DFT results

EuThGe2O7 (space group C2) by DFT (r2SCAN) → Th quadrupolar coupling constant C_Q (absolute value) 2502 MHz, highest-frequency Th NQR line 700 MHz, principal component of the electric field gradient at the germanium site 5.52 ×10²¹ V/m², η_Q(Ge) 0.41, Ge quadrupolar coupling constant C_Q (absolute value) 26.1 MHz, highest-frequency Ge NQR line 4.30 MHz
Ce2Co7B3 (space group P6/mmm) by DFT (r2SCAN) → magnetization 0.32 T
C8H4Cl2N2 (space group C2/c) by hybrid DFT (HSE06) → calculated minimum vertical gap between the valence and conduction bands 3.52 eV, calculated E_g^SOC 3.40 eV
ReRuB4 (space group P-6m2), (20-21) surface by DFT (r2SCAN) → surface energy per unit area 3.17 J/m^2
HfZrCdC (space group Amm2), +3.38% shear strain between [100] and [010] by v2-sregTM → electronic DOS in a window of about ±0.2 eV centered on the Fermi energy 0.378 states/eV per atom
Hf3NiPt2 (space group Cmcm), (113) surface, no spin by DFT (r2SCAN) → surface energy per unit area 1.77 J/m^2
CuNpO4 (space group P2_1/c) by r2SCAN+U → formation energy relative to the convex hull 0.0 meV atom⁻¹, calculated density 7.83 g/cm3, ΔE_f with SOC -2.376 eV atom⁻¹
CoAlSi (space group F-43m) by MACE-MPA-0 (machine-learned potential) → min. optical phonon freq. at Γ (imag. as negative) 236.7 1/cm
KSrAs (space group Pnma) by hybrid DFT (HSE06) → calculated minimum vertical gap between the valence and conduction bands 1.96 eV, calculated E_g^SOC 1.95 eV
Na3Tl3CoO8 (space group R-3m) by DFT (r2SCAN) → magnetization 0.058 T
RbCuBeTe2 (space group Cmme) by r2SCAN+rVV10 → calculated density 5.30 g/cm3, cohesive energy of the solid 3.37 eV atom⁻¹
Zr4MoAl3 (space group I4/mmm) by hybrid DFT (HSE06) → electronic DOS in a window of about ±0.2 eV centered on the Fermi energy 0.471 states/eV per atom
C13H11F6N4P (space group P2_1/m) by r2SCAN+SOC → spin-orbit-induced spin splitting in the valence band 0.00 meV, spin-splitting parameter α of the valence band 0.00 eV Å, conduction-band spin splitting 0.00 meV, CB spin-splitting coefficient α 0.00 eV Å
Sb2TeO6 (space group Aea2) by hybrid DFT (HSE06) → calculated direct band gap 1.594 eV, optical transition energy (median) 7.535 eV
Sr3Rh7Zn2 (space group R-3m) by DFT (r2SCAN) → ρλ along the worst axis 46.5 ×10⁻¹⁶ Ω m²
hexagonal La2O3 (space group P-3m1), Sr_La-N_O pair by hybrid DFT (HSE06) (remark: the host may rearrange around N_O–Sr_La(0)) → metastable trap level E_t − E_v (0/−1) 1.96 eV, metastable trap depth E_c − E_t (0/−1) 3.34 eV